Computed values

Crystal; Space group; Theory; Remark; Result
MgGeN₂; P3m1, No. 156; DFT-LDA; -; unit-cell volume (Z = 1) 47.56 Å³
Nb3Ni2Si; Fd-3m; DFT (r2SCAN); -; "unit-cell volume 1386 Å³; number of formula units Z 16"
ZnMgLi₅N₃; R3m, No. 160; DFT (r2SCAN); -; unit-cell volume (hexagonal axes, 60 atoms) 558.6 Å³
AlPdZr; P6₃/mmc, No. 194; rev-vdW-DF2; -; unit-cell volume (6 atoms) 105.9 Å³
FeBiO₃; C2/m, No. 12; r2SCAN+U; -; "unit-cell volume 740.4 Å³; number of formula units Z 12"
HfTe₄; P2₁/m, No. 11; DFT (r2SCAN); -; "unit-cell volume (10 atoms) 355.2 Å³; volume per atom 35.52 Å³"
Cs4BeAs2; R-3m; DFT (PBEsol); -; unit-cell volume (hexagonal axes, 21 atoms) 864.6 Å³
ZrGeTe3Se; Cmc21; r2SCAN+rVV10; -; "unit-cell volume 690.5 Å³; number of formula units Z 4; volume per atom 28.77 Å³"
Zn₄MgSe₄S; C2, No. 5; hybrid DFT (HSE06); -; "unit-cell volume 460.3 Å³; number of formula units Z 2"
In4GaAlN6; P3m1; DFT (PBEsol); -; unit-cell volume (12 atoms) 167.3 Å³
Nd(OH)3; P63/m; r2SCAN+rVV10; -; "unit-cell volume (Z = 2) 131.9 Å³; volume per atom 9.420 Å³"
CuLiS; P4₂/mmc, No. 131; DFT (PBEsol); -; "unit-cell volume 83.41 Å³; number of atoms in the cell 6; volume per atom 13.90 Å³"
Pt₃Th; P6₃/mmc, No. 194; DFT (r2SCAN); -; unit-cell volume (8 atoms) 150.7 Å³
BiAg₃Te₄; Pmn2₁, No. 31; DFT (r2SCAN); -; unit-cell volume (16 atoms) 542.5 Å³
HgMgSb₄; F222, No. 22; r2SCAN+rVV10; -; "unit-cell volume 750.7 Å³; number of formula units Z 4"
AgAsF₇; Imma, No. 74; DFT (r2SCAN); -; "unit-cell volume 551.2 Å³; number of formula units Z 4; volume per atom 15.31 Å³"
PbSbO₂Br; P2₁/m, No. 11; SevenNet-0+D3(BJ) (machine-learned potential); -; "unit-cell volume (Z = 2) 219.2 Å³; volume per atom 21.92 Å³"
Ga3AlAs3Sb; P3m1; SCAN; -; "unit-cell volume 194.7 Å³; number of formula units Z 1; volume per atom 24.33 Å³"
Ni₄MoNbSi₆; Pm, No. 6; DFT (PBEsol); doubtful: it relaxed to a cell whose proportions differ from the given one's by over 8%; "unit-cell volume 164.7 Å³; number of atoms in the cell 12; volume per atom 13.72 Å³"
Hf₃MgN₄; I4/mmm, No. 139; WC; -; "unit-cell volume 179.2 Å³; number of atoms in the cell 16; volume per atom 11.20 Å³"
MnCo3Ge2; P-3m1; DFT (r2SCAN); -; unit-cell volume (Z = 2) 140.8 Å³
Al₂Fe₂Mn; I4mm, No. 107; DFT (r2SCAN); -; unit-cell volume (Z = 2) 130.4 Å³
Pb₂RhRuBa₂; P-4m2, No. 115; DFT (PBEsol); -; unit-cell volume (Z = 1) 171.9 Å³
SnPt₂Li; Fm-3m, No. 225; DFT (r2SCAN); -; unit-cell volume (Z = 4) 249.9 Å³